First-principles data

DFT (r2SCAN) gives CaGa3Al4 (space group P4/mmm) a volume of the conventional unit cell (Z = 1) of 155.9 Å³ and a volume per atom of 19.49 Å³.